First-principles data

DFT (r2SCAN) predicts that Ca<sub>10</sub>O<sub>26</sub>P<sub>6</sub> (P-3, no. 147) has a mass-specific isochoric heat capacity at 298 K of 0.725 J g⁻¹ K⁻¹.